{"formula": "Cd2Mg2SeS3", "sg": "C2, monoclinic", "xc": "DFT (r2SCAN)", "cell volume [Å³]": 396.8, "number of formula units Z": 2}
{"formula": "ScRhGe", "sg": "P-62m, hexagonal", "xc": "DFT (r2SCAN)", "cell volume [Å³]": 148.2, "number of atoms in the cell": 9, "volume per atom [Å³]": 16.47}
{"formula": "LiNbRuGe", "sg": "F-43m, cubic", "xc": "r2SCANh", "cell volume (Z = 4) [Å³]": 223.3}
{"formula": "Pb3SSeTe", "sg": "Imm2, orthorhombic", "xc": "DFT (PBE)", "cell volume (12 atoms) [Å³]": 368.7, "volume per atom [Å³]": 30.72}